DFT results

| Crystal | Symmetry | Theory | Shear modulus (Hill average) [GPa] | Young's modulus (Hill average) [GPa] | Elastic constant C11 [GPa] | Elastic constant C12 [GPa] | Elastic constant C13 [GPa] | Elastic constant C33 [GPa] |
|---|---|---|---|---|---|---|---|---|
| GaAl2BN4 | I-42m | PET-MAD-S 1.6 (machine-learned potential) | 150.7 | 369.2 | 351.2 | 156.3 | 162.9 | 347.6 |